First-principles data

AuNZr3 (No. 221)
functional: r²SCAN
field gradient Vzz (Zr): -14.3 ×10²¹ V/m²
field gradient's asymmetry (Zr): 0.00
quadrupole coupling size (Zr): 60.8 MHz
highest NQR line (Zr): 18.2 MHz
field gradient Vzz (Au): 0.00 ×10²¹ V/m²
field gradient Vzz (N): 0.00 ×10²¹ V/m²

Ca2InRh4Sb3 (No. 115)
functional: r²SCAN
field gradient Vzz (Ca): 1.01 ×10²¹ V/m²
field gradient's asymmetry (Ca): 0.52
quadrupole coupling size (Ca): 0.995 MHz
highest NQR line (Ca): 0.207 MHz
field gradient Vzz (In): -7.20 ×10²¹ V/m²
field gradient's asymmetry (In): 0.00

CoSn(SO4)2 (P-1)
functional: r²SCAN+U
field gradient Vzz (S): -0.88 ×10²¹ V/m²
field gradient's asymmetry (S): 0.94
quadrupole coupling size (S): 1.47 MHz
highest NQR line (S): 0.837 MHz

BrLiO3 (No. 4)
functional: r²SCAN+rVV10
field gradient Vzz (Li): -0.038 ×10²¹ V/m²
field gradient's asymmetry (Li): 0.67
quadrupole coupling size (Li): 0.037 MHz
highest NQR line (Li): 0.020 MHz
field gradient Vzz (Br): -47.9 ×10²¹ V/m²
field gradient's asymmetry (Br): 0.02

Hf2SbTe2 (No. 11)
functional: r²SCAN+rVV10
field gradient Vzz (Sb): -6.61 ×10²¹ V/m²
field gradient's asymmetry (Sb): 0.19
quadrupole coupling size (Sb): 86.8 MHz
highest NQR line (Sb): 25.9 MHz

Li2MgO4Pd (No. 10)
functional: r²SCAN
field gradient Vzz (Mg): 1.06 ×10²¹ V/m²
field gradient's asymmetry (Mg): 0.24
quadrupole coupling size (Mg): 5.08 MHz
highest NQR line (Mg): 1.51 MHz

AgAl3La12 (No. 123)
functional: r²SCAN
field gradient Vzz (Ag): 0.34 ×10²¹ V/m²
field gradient's asymmetry (Ag): 0.00

C7H5N (benzonitrile) (No. 7)
functional: r²SCAN+rVV10
field gradient Vzz (N): -9.59 ×10²¹ V/m²
field gradient's asymmetry (N): 0.33
quadrupole coupling size (N): 4.74 MHz
highest NQR line (N): 3.94 MHz

C2CdK2O6 (No. 166)
functional: r²SCAN
field gradient Vzz (C): 3.01 ×10²¹ V/m²
field gradient's asymmetry (C): 0.00
field gradient Vzz (O): -13.6 ×10²¹ V/m²
field gradient's asymmetry (O): 0.91
quadrupole coupling size (O): 8.41 MHz
highest NQR line (O): 2.26 MHz

BaLa3O12Ti4 (No. 1)
functional: r²SCAN+U
field gradient Vzz (Ba): -5.70 ×10²¹ V/m²
field gradient's asymmetry (Ba): 0.15
quadrupole coupling size (Ba): 32.5 MHz
highest NQR line (Ba): 16.3 MHz

In2Pd3Sc (No. 123)
functional: r²SCAN
field gradient Vzz (Sc): 1.63 ×10²¹ V/m²
field gradient's asymmetry (Sc): 0.00
quadrupole coupling size (Sc): 8.67 MHz
highest NQR line (Sc): 1.86 MHz
field gradient Vzz (In): -3.77 ×10²¹ V/m²
field gradient's asymmetry (In): 0.00

Co2InLa (No. 51)
functional: r²SCAN
field gradient Vzz (La): 5.45 ×10²¹ V/m²
field gradient's asymmetry (La): 0.26
quadrupole coupling size (La): 27.1 MHz
highest NQR line (La): 5.78 MHz
field gradient Vzz (In): -4.02 ×10²¹ V/m²
field gradient's asymmetry (In): 0.16